DFT results

[hybrid DFT (HSE06)] zinc-blende CdTe: calculated lowest direct bandgap = 1.589 eV; vs measured: band gap = 1.5 eV (zinc blende)
[DFT-PBEsol] 1T-PdTe2, at a pressure of 0.5 GPa: D(E) averaged from about 0.2 eV below to about 0.2 eV above E_F = 0.479 states/eV per atom, average band velocity magnitude at E_F = 6.752 10⁵ m/s, Voigt–Reuss–Hill shear modulus = 32.13 GPa, aggregate Young's modulus Y (VRH) = 84.01 GPa, C11 = 132.3 GPa, C12 = 56.25 GPa